| crystal | symmetry | functional | result |
|---|---|---|---|
| orthorhombic SrInAs (strontium indium arsenide) | Pnma | r2SCAN+rVV10 | rms displacement along one axis at 0 K (Sr) 0.047 Å; rms displacement along one axis at 0 K (In) 0.042 Å; rms displacement along one axis at 0 K (As) 0.047 Å |
| Ag3AuSe2 | I4132 | r2SCAN meta-GGA | rms displacement along one axis at 0 K (Ag) 0.051 Å; rms displacement along one axis at 0 K (Au) 0.043 Å; rms displacement along one axis at 0 K (Se) 0.048 Å |
| HfTi7N8 | Fm-3m | r2SCAN meta-GGA | rms displacement along one axis at 0 K (Hf) 0.026 Å; rms displacement along one axis at 0 K (Ti) 0.040 Å; rms displacement along one axis at 0 K (N) 0.049 Å |
| trigonal Ga<sub>2</sub>Mg<sub>2</sub>S<sub>2</sub>Se<sub>3</sub> | P-3m1 | r2SCAN+rVV10 | rms displacement along one axis at 0 K (Mg) 0.061 Å; rms displacement along one axis at 0 K (Ga) 0.044 Å; rms displacement along one axis at 0 K (Se) 0.043 Å; rms displacement along one axis at 0 K (S) 0.053 Å |
| tetragonal CuOScSe | P4/nmm | r2SCAN meta-GGA | rms displacement along one axis at 0 K (Cu) 0.054 Å; rms displacement along one axis at 0 K (Sc) 0.045 Å; rms displacement along one axis at 0 K (O) 0.054 Å; rms displacement along one axis at 0 K (Se) 0.044 Å |
| monoclinic BaRuO<sub>4</sub> (barium ruthenium oxide) | P2<sub>1</sub>/c | r2SCAN meta-GGA | rms displacement along one axis at 0 K (Ba) 0.041 Å; rms displacement along one axis at 0 K (Ru) 0.041 Å; rms displacement along one axis at 0 K (O) 0.074 Å |
| HfNi2Si2 | I4/mmm | r2SCAN meta-GGA | rms displacement along one axis at 0 K (Hf) 0.031 Å; rms displacement along one axis at 0 K (Ni) 0.040 Å; rms displacement along one axis at 0 K (Si) 0.044 Å |
| orthorhombic Cu<sub>2</sub>GaF<sub>6</sub> (copper gallium fluoride) | Pnnm | r2SCAN meta-GGA | rms displacement along one axis at 0 K (Cu) 0.049 Å; rms displacement along one axis at 0 K (Ga) 0.041 Å; rms displacement along one axis at 0 K (F) 0.067 Å |
| trigonal Rb<sub>2</sub>NbF<sub>6</sub> (rubidium niobium fluoride) | P-3m1 | r2SCAN meta-GGA | rms displacement along one axis at 0 K (Rb) 0.053 Å; rms displacement along one axis at 0 K (Nb) 0.041 Å; rms displacement along one axis at 0 K (F) 0.076 Å |
| monoclinic AgCr<sub>3</sub>O<sub>8</sub> (silver chromium oxide) | C2/m | r2SCAN+U | rms displacement along one axis at 0 K (Ag) 0.045 Å; rms displacement along one axis at 0 K (Cr) 0.039 Å; rms displacement along one axis at 0 K (O) 0.062 Å |
| tetragonal Ba<sub>2</sub>SrIn<sub>2</sub>O<sub>6</sub> (barium strontium indium oxide) | I4/mmm | r2SCAN meta-GGA | rms displacement along one axis at 0 K (Ba) 0.038 Å; rms displacement along one axis at 0 K (Sr) 0.039 Å; rms displacement along one axis at 0 K (In) 0.033 Å; rms displacement along one axis at 0 K (O) 0.067 Å |
| tetragonal AlPO<sub>4</sub> (aluminum phosphate) | I-4 | r2SCAN meta-GGA | rms displacement along one axis at 0 K (Al) 0.047 Å; rms displacement along one axis at 0 K (P) 0.043 Å; rms displacement along one axis at 0 K (O) 0.064 Å |
| tetragonal ZrTiAs (zirconium titanium arsenide) | I4/mmm | r2SCAN meta-GGA | rms displacement along one axis at 0 K (Zr) 0.034 Å; rms displacement along one axis at 0 K (Ti) 0.041 Å; rms displacement along one axis at 0 K (As) 0.036 Å |
| thenardite-type cadmium orthosilicate | - | r2SCAN meta-GGA | rms displacement along one axis at 0 K (Cd) 0.038 Å; rms displacement along one axis at 0 K (Si) 0.041 Å; rms displacement along one axis at 0 K (O) 0.058 Å |
| Ba3CaS4 | Cmmm | r2SCAN+rVV10 | rms displacement along one axis at 0 K (Ba) 0.039 Å; rms displacement along one axis at 0 K (Ca) 0.056 Å; rms displacement along one axis at 0 K (S) 0.057 Å |
| rhombohedral Ba<sub>6</sub>Y<sub>2</sub>W<sub>3</sub>O<sub>18</sub> (barium yttrium tungsten oxide) | R-3m | r2SCAN meta-GGA | rms displacement along one axis at 0 K (Ba) 0.038 Å; rms displacement along one axis at 0 K (Y) 0.033 Å; rms displacement along one axis at 0 K (W) 0.027 Å; rms displacement along one axis at 0 K (O) 0.063 Å |
| NiTi2O5 | C2/c | r2SCAN+U | rms displacement along one axis at 0 K (Ni) 0.039 Å; rms displacement along one axis at 0 K (Ti) 0.039 Å; rms displacement along one axis at 0 K (O) 0.053 Å |
| monoclinic ZrS<sub>2</sub> (zirconium disulfide) | P2<sub>1</sub>/m | r2SCAN meta-GGA | rms displacement along one axis at 0 K (Zr) 0.038 Å; rms displacement along one axis at 0 K (S) 0.049 Å |
| Lu<sub>3</sub>Ga<sub>5</sub>O<sub>12</sub> garnet | - | r2SCAN meta-GGA | rms displacement along one axis at 0 K (Lu) 0.030 Å; rms displacement along one axis at 0 K (Ga) 0.035 Å; rms displacement along one axis at 0 K (O) 0.052 Å |
| wolframite-type manganese tungstate | - | r2SCAN+U | rms displacement along one axis at 0 K (Mn) 0.043 Å; rms displacement along one axis at 0 K (W) 0.028 Å; rms displacement along one axis at 0 K (O) 0.055 Å |
| monoclinic Na<sub>2</sub>H<sub>2</sub>P<sub>2</sub>O<sub>6</sub>·6H<sub>2</sub>O | C2/c | r2SCAN+rVV10 | rms displacement along one axis at 0 K (Na) 0.068 Å; rms displacement along one axis at 0 K (H) 0.138 Å; rms displacement along one axis at 0 K (P) 0.047 Å; rms displacement along one axis at 0 K (O) 0.072 Å |
| triclinic Ag<sub>6</sub>CoF<sub>12</sub> (silver cobalt fluoride) | P-1 | r2SCAN+U | rms displacement along one axis at 0 K (Ag) 0.046 Å; rms displacement along one axis at 0 K (Co) 0.042 Å; rms displacement along one axis at 0 K (F) 0.075 Å |
| As2Te2Se | R-3m | r2SCAN+rVV10 | rms displacement along one axis at 0 K (As) 0.053 Å; rms displacement along one axis at 0 K (Te) 0.040 Å; rms displacement along one axis at 0 K (Se) 0.048 Å |
| rhombohedral Ca<sub>2</sub>La<sub>3</sub>O<sub>14</sub>Sb<sub>3</sub> | R-3m | r2SCAN meta-GGA | rms displacement along one axis at 0 K (Ca) 0.050 Å; rms displacement along one axis at 0 K (La) 0.033 Å; rms displacement along one axis at 0 K (Sb) 0.028 Å; rms displacement along one axis at 0 K (O) 0.056 Å |